Simulation summary

According to r2SCAN, Sr3Ta2Si2N8 in #29 has a volume of the unit cell of 941.4 Å³, a number of formula units Z of 4 and a volume per atom of 15.69 Å³.